r2SCAN with HSE06 band edges predicts that a Pm_Hg center in orthorhombic Mg2HgS3 (Fdd2, No. 43) (at the allowed chemical potentials that minimize its formation energy) (remark: further charges may be stable) has a formation energy with Fermi level at valence band top (charge +1) of -0.48 eV and a formation energy with Fermi level at valence band top (charge -1) of 4.78 eV.
r2SCAN+rVV10 with HSE06 band edges predicts that a N_O center in rhombohedral dilead trioxide (R-3, No. 148) (μi fixed by the host's decomposition phases) (remark: further charges may be stable) has a formation energy with Fermi level at valence band top (charge +2) of 3.56 eV, a formation energy with Fermi level at valence band top (charge +1) of 4.19 eV, a formation energy with Fermi level at valence band top (charge 0) of 4.94 eV and a formation energy with Fermi level at valence band top (charge -1) of 5.85 eV.
r2SCAN with HSE06 band edges gives a Cl_O center in monoclinic CaZn3O4 (Cm, No. 8) (Wyckoff position 2a at (0.31, 0, 0.29), chemical potentials most favourable to the defect) (remark: further charges may be stable) a formation energy with Fermi level at valence band top (charge +1) of -2.52 eV.
r2SCAN with HSE06 band edges gives a N_O center in monoclinic Sr2Zr3O8 (C2/m, No. 12) (Wyckoff position 4i (0.1, 0, 0.41), at the chemical potential limit that most favours the defect) (remark: further charges may be stable) a formation energy with Fermi level at valence band top (charge +3) of -1.27 eV, a formation energy with Fermi level at valence band top (charge +2) of -0.56 eV, a formation energy with Fermi level at valence band top (charge 0) of 2.22 eV and a formation energy with Fermi level at valence band top (charge -1) of 4.27 eV.
r2SCAN with HSE06 band edges predicts that a La_Li center in LiNbO3-type lithium metatantalate (at the allowed chemical potentials that minimize its formation energy) (remark: further charges may be stable) has a formation energy with Fermi level at valence band top (charge +2) of -6.84 eV and a formation energy with Fermi level at valence band top (charge +1) of -2.01 eV.
r2SCAN with HSE06 band edges predicts that F on S's site in HgZnS2 (P-4m2) (in the growth that favours it most) has a formation energy with Fermi level at valence band top (charge +1) of -0.18 eV and a formation energy with Fermi level at valence band top (charge -1) of 2.16 eV.
r2SCAN with HSE06 band edges gives C on O's site in Bi2(SO4)(TeO3)2 (C2/c) (site 8f at 0.2 0.39 0.01, in the growth that favours it most) (remark: further charges may be stable) a formation energy with Fermi level at valence band top (charge -2) of 10.98 eV.
r2SCAN with HSE06 band edges predicts that a V_Zn center in monoclinic Zn2WO4 (C2/c, No. 15) (at the allowed chemical potentials that minimize its formation energy) has a formation energy with Fermi level at valence band top (charge 0) of 1.00 eV, a formation energy with Fermi level at valence band top (charge -1) of 1.95 eV and a formation energy with Fermi level at valence band top (charge -2) of 3.00 eV.
r2SCAN with HSE06 band edges gives a Ta_i center in zinc-blende gallium monoarsenide (F-43m, No. 216) (at the allowed chemical potentials that minimize its formation energy) a formation energy with Fermi level at valence band top (charge +4) of 3.61 eV, a formation energy with Fermi level at valence band top (charge +3) of 3.29 eV, a formation energy with Fermi level at valence band top (charge +2) of 3.10 eV, a formation energy with Fermi level at valence band top (charge +1) of 3.90 eV, a formation energy with Fermi level at valence band top (charge 0) of 5.07 eV and a formation energy with Fermi level at valence band top (charge -1) of 6.80 eV.
r2SCAN with HSE06 band edges gives an O_N center in rhombohedral strontium cyanate (R3c, No. 161) (Wyckoff site 18b, x = 0.04, y = 0.13, z = 0.38, at equilibrium with the host's decomposition phases) a formation energy with Fermi level at valence band top (charge 0) of 3.26 eV and a formation energy with Fermi level at valence band top (charge -1) of 7.06 eV.
r2SCAN with HSE06 band edges gives Al on Zn's site in Mg2ZnN2 (I4/mmm) (in equilibrium with the phases into which the crystal would decompose) a formation energy with Fermi level at valence band top (charge +1) of 1.55 eV, a formation energy with Fermi level at valence band top (charge 0) of 2.45 eV and a formation energy with Fermi level at valence band top (charge -1) of 3.86 eV.
r2SCAN with HSE06 band edges predicts that Hf vacancy in HfZrO4 (Cmmm) (in the growth that favours it most) has a formation energy with Fermi level at valence band top (charge +1) of 6.94 eV, a formation energy with Fermi level at valence band top (charge 0) of 7.95 eV, a formation energy with Fermi level at valence band top (charge -1) of 9.12 eV and a formation energy with Fermi level at valence band top (charge -4) of 13.09 eV.
r2SCAN with HSE06 band edges predicts that a H_i center in monoclinic Ca2Ti3O8 (C2/m, No. 12) (at the allowed chemical potentials that minimize its formation energy) (remark: further charges may be stable) has a formation energy with Fermi level at valence band top (charge +1) of -2.37 eV, a formation energy with Fermi level at valence band top (charge 0) of 1.36 eV and a formation energy with Fermi level at valence band top (charge -1) of 5.82 eV.
r2SCAN with HSE06 band edges gives interstitial O in La2ZnPtO6 (P21/c) (in the growth that favours it most) (remark: further charges may be stable) a formation energy with Fermi level at valence band top (charge 0) of 2.81 eV, a formation energy with Fermi level at valence band top (charge -1) of 5.24 eV and a formation energy with Fermi level at valence band top (charge -2) of 7.20 eV.
r2SCAN+rVV10 with HSE06 band edges gives a Sn_Bi center in trigonal bismuth(III) iodide (P-31m, No. 162) (μi fixed by the host's decomposition phases) a formation energy with Fermi level at valence band top (charge +1) of -0.18 eV, a formation energy with Fermi level at valence band top (charge 0) of 0.60 eV and a formation energy with Fermi level at valence band top (charge -1) of 1.98 eV.
r2SCAN with HSE06 band edges predicts that a F_O center in cubic zirconium oxide sulfide (at the allowed chemical potentials that minimize its formation energy) (remark: further charges may be stable) has a formation energy with Fermi level at valence band top (charge +1) of -2.00 eV and a formation energy with Fermi level at valence band top (charge 0) of 1.27 eV.